| compound | symmetry | case | method | remark | result |
|---|---|---|---|---|---|
| K10SrSi12 | I-43m | - | HSE | - | calculated E_gap 1.7 eV |
| OsMn₅ | Cmmm, No. 65 | - | r²SCAN | doubtful: it relaxed to a cell whose proportions differ from the given one's by over 8% | lowest ω_opt(Γ) (< 0 if imaginary) 157.3 1/cm |
| Ge(001) covered by La | - | - | r2SCAN with HSE06 band edges | - | φ_Bn 0.216 eV; φ_Bp 0.436 eV |
| Be5Te3Se2 | I-4m2 | F on Te's site, site 4f at 0 0.5 0.64 | HSE | further charges may be stable | (1+/1-) defect level above the top of the valence band 1.87 eV; (1+/1-) defect level below the bottom of the conduction band 0.79 eV |
| SnPtS | P2₁3, No. 198 | Mössbauer signal from 119Sn nuclei | r²SCAN | - | Sn Mössbauer isomer shift with respect to CaSnO₃ or SnO₂ 1.93 mm/s; Sn Mössbauer ΔE_Q -1.89 mm/s; electric field gradient V_zz at Sn 22.8 ×10²¹ V/m²; η_Q(Sn) 0.00 |
| PuK₂As₂O₆ | C2/m, No. 12 | - | r²SCAN | - | magnetic moment 0.4 μB per atom |
| Al₃IrRh₂ | P4/mmm, No. 123 | - | r²SCAN | - | average volume per atom 13 Å^3/atom |
| C₁₁H₈Cl₂CuN₂O | P1̄, No. 2 | - | r2SCAN+rVV10 | - | electron DOS effective mass 6.4 m_0; effective density of states at the conduction band edge at 300 K 4.1e+20 per cm³; separation between the lowest conduction band and the next one of the same spin 0.00 eV; energy of the opposite-spin conduction band minimum above the CBM 0.19 eV; hole effective mass 9.4 m_0; DOS effective mass m*_DOS (holes) 6.8 m_0 |